DFT results

## BeCo3U2 (P63/mmc, hexagonal)
DFT-PBEsol results
modulus of rigidity (G): 81 GPa
E: 214 GPa